HSE06 gives the V_Al defect in Ba2CaAl2As4 (C2/m) (remark: further charges may be stable) an acceptor ionization energy (0/-1) of 0.04 eV and an E_CBM - E(0/-1) of 0.80 eV.

PBE0 predicts that the Al_Sc defect in cubic scandium(III) oxide has an E(+1/0) - E_VBM of 0.87 eV and an acceptor ionization energy (0/-1) of 5.97 eV.

r²SCAN with HSE06 band edges predicts that F on S's site in KBi2CuS4 (Cmc21) (site 4a at 0 0.43 0.01) has an E(+1/-3) - E_VBM of 1.31 eV and an E_CBM - E(+1/-3) of 0.19 eV.

HSE06 gives the H_i defect in MgP2 (P4_32_12) an E(+1/-1) - E_VBM of 1.32 eV and an E_CBM - E(+1/-1) of 0.84 eV.